According to DFT (r2SCAN), Ni4GeP [Pnma] has a permittivity at 633 nm (ε1) of -1.7 and a permittivity at 633 nm (ε2) of 22.
According to DFT (r2SCAN), melt-quenched amorphous Ca54Zr7Si15B24 (at.%) (remark: a learned potential made the glass) has a density of 2.165 g/cm³ and a formation energy of -0.178 eV/atom.